First-principles data

C49 titanium disilicide
functional: PET-MAD-S 1.6 (machine-learned potential)
unit cell volume: 169.5 Å³
number of atoms in the cell: 12
volume per atom: 14.12 Å³

ordered Al0.2Ga0.8 [P4/nbm]
functional: AM05
conventional cell volume (10 atoms): 182.4 Å³
volume per atom: 18.24 Å³

boron carbide [Cm]
functional: r2SCAN
cell volume V (Z = 6): 216.6 Å³

RuFeSi4 (ruthenium iron silicide) [P4/mmm]
functional: PBE
volume of the unit cell (6 atoms): 83.70 Å³
volume per atom: 13.95 Å³

PbGeSi [P3m1]
functional: RPBE
unit-cell volume: 357.9 Å³
number of formula units Z: 4

Ga2Al4O9 (gallium aluminum oxide) [C2/m]
functional: r2SCAN
unit-cell volume (60 atoms): 580.8 Å³
volume per atom: 9.680 Å³

intermetallic La8Hf15Ir16Pt [P-4m2]
functional: r2SCAN
cell volume V (Z = 1): 888.0 Å³
volume per atom: 22.20 Å³

gadolinia [R-3c]
functional: rigid-ion Morse (force field)
unit cell volume (hexagonal axes, Z = 6): 459.8 Å³

CoBiSe (cobalt bismuth selenide) [Pmn2_1]
functional: PET-OMat-S (machine-learned potential)
cell volume (6 atoms): 120.6 Å³
volume per atom: 20.10 Å³

intermetallic BaAgGaSn2 [I4mm]
functional: WC
volume of the conventional unit cell: 260.7 Å³
number of atoms in the cell: 10

WMoSe2Te2 [Cm]
functional: rev-vdW-DF2
conventional cell volume: 553.5 Å³
number of formula units Z: 4

In2Ta2O5 [Cmcm]
functional: r2SCAN
volume of the conventional unit cell (Z = 4): 653.0 Å³

Ta4WB5 (tantalum tungsten boride) [Cmcm]
functional: PBE
cell volume: 446.8 Å³
number of atoms in the cell: 40

MoS2Cl3 [P-1]
functional: PBE
unit cell volume: 334.3 Å³
number of atoms in the cell: 12

Sc2Te (scandium telluride) [C2/m]
functional: r²SCAN+rVV10
unit cell volume: 428.0 Å³
number of atoms in the cell: 18

ordered ZnS0.8Se0.2 [R3m]
functional: Stillinger-Weber (force field)
unit-cell volume (hexagonal axes, 30 atoms): 613.0 Å³

Cs2KRhF6 (cesium potassium rhodium fluoride) [Fm-3m]
functional: SG4
cell volume V: 748.9 Å³
number of formula units Z: 4

MgHgSe2 (magnesium mercury selenide) [I-42d]
functional: LDA
volume of the conventional unit cell: 430.9 Å³
number of formula units Z: 4

MgBe2P2 (magnesium beryllium phosphide) [P-3m1]
functional: PBEsol
unit cell volume: 70.35 Å³
number of formula units Z: 1

hexagonal Rb3Sb [P63/mmc]
functional: PBE
unit cell volume (8 atoms): 406.8 Å³

In2P2Se3S5 [P2_1]
functional: HSE06+D3
unit cell volume (24 atoms): 585.1 Å³

intermetallic YPdCuGa2 [I-4m2]
functional: r2SCAN
unit cell volume (10 atoms): 176.7 Å³
volume per atom: 17.67 Å³

Ba4AlGe3 (barium aluminum germanide) [Pmm2]
functional: r2SCAN
unit cell volume (Z = 1): 273.6 Å³
volume per atom: 34.20 Å³

BAlP2 [P3m1]
functional: PET-MAD-S 1.6+D3(BJ) (machine-learned potential)
unit cell volume (4 atoms): 62.82 Å³